Computed values

β-silicon nitride, germanium-for-silicon substitution next to interstitial hydrogen / DFT (r2SCAN) / metastable transition level above valence band (+1/0) 2.91 eV / metastable transition level above valence band (0/-1) 1.73 eV / metastable transition level above valence band (-1/-2) 5.07 eV
m-hafnia, fluorine-for-oxygen substitution next to a sulfur-for-oxygen substitution / hybrid DFT (HSE06) (remark: F_O–S_O(+5) may not be converged; a level of F_O–S_O may be missing) / metastable transition level above valence band (+6/+5) 0.23 eV / metastable transition level below conduction band (+6/+5) 5.45 eV / metastable transition level above valence band (+5/+4) 1.91 eV / metastable transition level below conduction band (+5/+4) 3.77 eV
zinc-blende gallium(III) arsenide (F-43m, cubic), arsenic-on-gallium antisite defect next to an arsenic-on-gallium antisite defect / hybrid DFT (HSE06) (remark: the host may rearrange around As_Ga–As_Ga(0)) / metastable transition level above valence band (+1/0) 0.68 eV / metastable transition level below conduction band (+1/0) 0.67 eV